Simulation summary

crystal & symmetry & method & result & observed \\
\hline
Sc2BeGeSi & Cmmm & DFT-r2SCAN & density 3.98 g/cm^3; E_coh 4.69 eV per atom; density of states at the Fermi energy 0.28 per eV per atom & - \\
K2Pt3S4 & Fmmm & DFT-r2SCAN & density 6.09 g/cm^3; energy relative to the most stable decomposition products 35 meV atom⁻¹; E_coh 4.23 eV per atom & - \\
niobium(IV) oxide (NbO2) & P21/c & r²SCAN+D4 & density 5.92 g/cm^3; energy relative to the most stable decomposition products 10 meV atom⁻¹ & NbO2 (I41/a): density 5.9 g/cm³ (single crystal, 293 K) \\
La2O2Se & P-3m1 & r²SCAN+rVV10 & density 6.27 g/cm^3; energy relative to the most stable decomposition products -113 meV atom⁻¹; E_coh 6.79 eV per atom & - \\
BaPb2Cl6 (barium lead chloride) & P-6 & r²SCAN+rVV10 & density 5.40 g/cm^3; energy relative to the most stable decomposition products 14 meV atom⁻¹; E_coh 3.78 eV per atom & - \\
Li8Sb2O8(O2) & P-1 & DFT-r2SCAN & density 3.96 g/cm^3; E_coh 4.19 eV per atom & - \\
MgHf3H8 (magnesium hafnium hydride) & Pm-3m & DFT-r2SCAN & density 9.18 g/cm^3; energy relative to the most stable decomposition products -4 meV atom⁻¹; E_coh 3.76 eV per atom; density of states at the Fermi energy 0.10 per eV per atom & - \\
vanadium dioxide fluoride (VO2F) & Cc & DFT-PBEsol & density 3.36 g/cm^3 & - \\
KTbSe2 (potassium terbium selenide) & R-3m & DFT-PBE & density 4.97 g/cm^3; energy relative to the most stable decomposition products -168 meV atom⁻¹ & - \\
TaZn2 & Fd-3m & DFT-PBEsol & density 12.05 g/cm^3; ⟨d_NN⟩ 2.619 Å; a 7.005 Å; ⟨d⟩ from the Ta site to its 16 NNs 2.936 Å & - \\
Cs3HgCl5 (cesium mercury chloride) & P2221 & r²SCAN+rVV10 & density 4.38 g/cm^3; energy relative to the most stable decomposition products 61 meV atom⁻¹; E_coh 2.89 eV per atom & - \\
Li-Cu-Sn compound Li15Cu8Sn6 & Fm-3m & DFT-r2SCAN & density 4.68 g/cm^3; energy relative to the most stable decomposition products 183 meV atom⁻¹; E_coh 2.70 eV per atom; density of states at the Fermi energy 0.27 per eV per atom & - \\
BaGe3 & P63/mmc & DFT-r2SCAN & density 5.66 g/cm^3; energy relative to the most stable decomposition products 83 meV atom⁻¹; E_coh 3.81 eV per atom; density of states at the Fermi energy 0.34 per eV per atom & - \\
Rb2PbHgBr6 (rubidium lead mercury bromide) & Fm-3m & r²SCAN+rVV10 & density 4.78 g/cm^3; energy relative to the most stable decomposition products 70 meV atom⁻¹; E_coh 2.68 eV per atom & - \\
MoS2 & Cm & DFT-PBE & density 4.57 g/cm^3; energy relative to the most stable decomposition products 134 meV atom⁻¹; E_coh 4.90 eV per atom & MoS2 (P63/mmc): cohesive energy 5.13 eV per atom (heats of formation); MoS2 (molybdenite, P63/mmc): density 4.9 g/cm³ \\
EuBiO4 & Fddd & r²SCAN+rVV10 & density 8.99 g/cm^3; energy relative to the most stable decomposition products 87 meV atom⁻¹; E_coh 4.63 eV per atom; density of states at the Fermi energy 0.02 per eV per atom & - \\